Calculations on Y2Ag3 (I4/mmm) with r²SCAN yield a magnetic moment of 0.00 μB per formula unit.

With r²SCAN, we obtain for monoclinic VTiNb₂O₈ (Cm) (remark: another spin order may be lower) a magnetic moment of 2.27 μB per formula unit.

With r²SCAN, we obtain for cubic Mo₇W₂₄Ge (Fm3̄m) a magnetic moment of 0.00 μB per formula unit.

Calculations on monoclinic LiB₂O₂N (Cc) with r²SCAN yield a magnetic moment of 0.00 μB per formula unit.

With r²SCAN, we obtain for cubic Ti₂MgO₄ (Fd3̄m) (remark: doubtful; other calculations of this phase find no net moment) a magnetic moment of 1.91 μB per formula unit.

Calculations on rhombohedral TaNi₂YO₆ (R3) with r²SCAN yield a magnetic moment of 0.00 μB per formula unit.

Calculations on half-Heusler PdTmSb with GGA-PBE (remark: 4f moments left out) yield a magnetic moment of 0.00 μB per formula unit.

With r²SCAN, we obtain for C54 TiGe₂ (Fddd) a magnetic moment of 0.00 μB per formula unit.

Calculations on C15 Cr₂Zr with PBE+D3 yield a magnetic moment of 0.00 μB per formula unit.

Calculations on tetragonal ReTiSr₂O₆ (P4/mcc) with r2SCAN+U yield a magnetic moment of 0.00 μB per formula unit.

With r²SCAN, we obtain for SmNbO4 (C2/c) (remark: 4f moments left out) a magnetic moment of 0.00 μB per formula unit.

With r²SCAN, we obtain for orthorhombic Cr₃HfBa₄O₁₂ (Cmmm) (remark: another spin order may be lower) a magnetic moment of 6.0 μB per formula unit.

Calculations on CrTi6C4Ge (P-6m2) with GGA-PBEsol (remark: doubtful: the run may have ended in a false, metastable or unconverged electronic or spin state) yield a magnetic moment of 0.00 μB per formula unit.

Calculations on triclinic Cu₄Na₃O₈ (P1̄) with r²SCAN yield a magnetic moment of 1.00 μB per formula unit.

Calculations on trigonal IrTaBaO₆ (P312) with LDA (remark: another spin order may be lower) yield a magnetic moment of 1.87 μB per formula unit.

Calculations on orthorhombic NbVO₄ (Pmn2₁) with LDA (remark: another spin order may be lower) yield a magnetic moment of 1.54 μB per formula unit.